r2SCAN+U run on Pr2NiO4 [Cmce] finished: ⟨q_Bader⟩(Pr) = 2.16 e, ⟨q_Bader⟩(Ni) = 1.26 e, ⟨q_Bader⟩(O) = -1.40 e
r²SCAN run on LaMg2CrN4 [Pmn21] finished: Curie temp. = 37 K, mean-field estimate of the ordering temperature = 51 K, Curie–Weiss θ = 51 K, magnon bandwidth W = 57 meV, spin-wave stiffness = 103 meV Å², Aex = 0.37 pJ/m